r2SCAN meta-GGA gives NiO (space group P3m1) a magnetic moment of 1.00 μB per atom.
r²SCAN with spin–orbit coupling predicts that holes in Ca2AgSi3 (space group Fmmm) (remark: The undoped crystal's own electrons and holes change the coefficient by 10 μV/K or more up to 10²¹ per cm³ at 300 K, up to 10²¹ at 600 K and up to 10²¹ at 900 K, and the second set's often at heavier doping and lower temperature too. Those values, of which some even have their sign reversed, hang on the overlap, and on giving electrons and holes the same relaxation time. r2SCAN can close a real gap. HSE06 gives these bands no gap) has a peak τ-scaled power factor σS²/τ at 600 K of 0.0071 ×10¹⁰ W/(m K² s) and a peak τ-scaled power factor σS²/τ at 900 K of 0.13 ×10¹⁰ W/(m K² s).
r²SCAN+rVV10 predicts that NbS<sub>2</sub>Br<sub>2</sub> (space group P-1) has an EFG tensor eigenvalue V<sub>zz</sub> for Nb of 6.77 ×10²¹ V/m², an EFG asymmetry parameter η at the Nb site of 0.19, a magnitude of the Nb quadrupole coupling constant of 52.4 MHz and a highest Nb NQR frequency of 8.70 MHz.
r²SCAN+rVV10 predicts that the (0001) Pm<sub>2</sub>Cd<sub>3</sub>F<sub>12</sub> surface (space group P-3) has a surface energy of 0.77 J/m².
r²SCAN+U gives PbUCl<sub>6</sub> (space group P-31c) an onset of opposite-spin states below the top of the valence band of 0.75 eV and an opposite-spin conduction band edge above the CBM of 0.98 eV.
r²SCAN+rVV10 predicts that GaNH<sub>2</sub> (space group P3m1) has an in-plane (ab) hole effective mass of 0.79 mₑ.
r2SCAN meta-GGA gives Mg<sub>12</sub>Ga<sub>6</sub>Sn (space group R-3) a plasma energy of 5.00 eV, a v<sub>F</sub>,rms of 7.31 ×10⁵ m/s, a ρλ of 15.4 ×10⁻¹⁶ Ω m², a minimum unscreened plasma frequency of 4.99 eV, a plasma frequency along the direction where it is highest of 5.01 eV and a ρ<sub>0λ</sub> along the best axis of 15.1 ×10⁻¹⁶ Ω m².
r2SCAN meta-GGA predicts that Cr<sub>2</sub>Se<sub>3</sub> (chromium(III) selenide) (space group R-3c) has an electron band mass of 1.40 mₑ.
r2SCAN meta-GGA gives AgBi2VO6 (space group R3) a computed nonpolar reference bandgap of 1.12 eV.
r2SCAN meta-GGA gives Fr<sub>2</sub>AsOF<sub>5</sub> (space group I4mm) an atomic volume of 21.8 Å3/atom.
r²SCAN+rVV10 gives CaPb<sub>2</sub>MgTe<sub>2</sub>O<sub>12</sub> (space group Cmm2) a magnetic moment of 0.00 μB per atom.
r²SCAN+U gives rhombohedral Co<sub>3</sub>B<sub>7</sub>O<sub>13</sub>Cl boracite a hull distance of 0.0 meV/atom and a density of 3.71 g/cm^3.
PBE+D3 gives orthorhombic lithium borohydride a computed band gap of 6.79 eV.
r²SCAN+rVV10 predicts that a film of Zr<sub>5</sub>Al<sub>3</sub>C(10-10) on FeS<sub>2</sub>(100) (remark: this method failed a lab check: work of separation) has an ideal work of separation of 2.52 J/m².
r2SCAN meta-GGA gives Zn<sub>2</sub>TeSe (space group P-4m2) (remark: signs depend on the cell's orientation) a SHG tensor component d<sub>31</sub> of 34.6 pm/V.
r2SCAN meta-GGA predicts that GaAlP<sub>2</sub> (space group P-4m2) has a bulk modulus of 89 GPa.
r2SCAN meta-GGA predicts that FeCo<sub>6</sub>Ga<sub>5</sub> (space group Cmmm) has a formation energy from the elements of -0.19 eV per atom.
r²SCAN shifted to the HSE06 gap gives RbCu2VS4 (space group Ama2) a real part of the refractive index for E ∥ a at 589 nm of 2.72, a n<sub>b</sub>(589 nm) of 2.71 and a refractive index at 589 nm for light polarized along c of 2.94.
r2SCAN meta-GGA predicts that La<sub>6</sub>Au<sub>5</sub>Sn (space group Cmmm) has a shortest La–Au distance of 3.24 angstrom and a shortest La–Sn distance of 3.33 angstrom.
r²SCAN+rVV10 gives Ba<sub>2</sub>ScMg<sub>2</sub>Bi<sub>4</sub> (space group C2/m) a density of states at the Fermi level with spin-orbit coupling of 0.21 per eV per atom.
r²SCAN+U gives Ca<sub>2</sub>VO<sub>3</sub> (space group Immm) a per-axis rms displacement of Ca atoms from equilibrium at 0 K of 0.043 angstrom, a per-axis rms displacement of V atoms from equilibrium at 0 K of 0.041 angstrom and a per-axis rms displacement of O atoms from equilibrium at 0 K of 0.055 angstrom.
r2SCAN meta-GGA predicts that Ti<sub>6</sub>PtTe<sub>2</sub> (space group P-62m) has a formation energy from the elements of -0.61 eV per atom.
r²SCAN+rVV10 predicts that the (110) KBa<sub>4</sub>O<sub>5</sub> surface (space group I4/m) has a surface energy of 0.59 J/m².
HSE06 hybrid DFT predicts that the vacancy–hydrogen complex (V<sub>O</sub>–H<sub>i</sub>) in β-gallium oxide (remark: shallow levels aren't counted) has a highest stable charge state q<sub>max</sub> of 3 e.
HSE06 hybrid DFT predicts that Co3Ge (space group I4/mmm) (remark: doubtful) has a frequency of the lowest Γ-point optical mode (negative values denote imaginary frequencies) of -193.6 cm-1.
r²SCAN with HSE06 band edges gives neodymium substituting for scandium (Nd<sub>Sc</sub>) in Sc<sub>2</sub>TeO<sub>6</sub> (scandium tellurate) (space group P4<sub>2</sub>/mnm) a ZPL position for hole capture by a center of charge -2 of 3.17 eV, a relaxation energy for hole capture in charge state -2 of 0.86 eV, an average vibrational quantum for hole capture by a center of charge -2 of 75 meV, a lower-bound estimate of the Huang–Rhys parameter S for hole trapping in charge state -2 of 11.5, a crossing-point barrier for nonradiative multiphonon hole capture by the center in charge state -2 of 1.55 eV and an emission peak energy for radiative hole capture in charge state -2 of 2.31 eV.
r2SCAN meta-GGA gives Co2FeGa (space group P4/mmm) a shortest Co–Fe distance of 2.46 angstrom and a shortest Co–Ga distance of 2.46 angstrom.
r2SCAN meta-GGA gives MgZrNi<sub>2</sub> (space group P4/mmm) a wavelength of the dip in reflectivity of 580 nm and a minimum reflectance of the dip of 43 %.
r2SCAN meta-GGA gives Y<sub>4</sub>PdGa<sub>12</sub> (space group Im-3m) an optical dielectric constant (real part, 633 nm) of -5.3 and an imaginary part of the dielectric constant at a wavelength of 633 nm of 29.
r2SCAN meta-GGA gives La₃GaOS₅ (space group Pnma) a hull distance of 0.0 meV/atom, a cohesive energy of 5.58 eV per atom and a density of 5.00 g/cm^3.
DFT (PBEsol) gives PbHg<sub>3</sub>S<sub>4</sub> (space group I-42m) a bulk modulus of 53 GPa.
r2SCAN meta-GGA gives the (100) TiTaN<sub>2</sub> surface (space group P4/mmm) (a half-occupied layer of TaN termination above TiN) a half the trace of the surface stress tensor (tensile positive) of 3.2 N/m.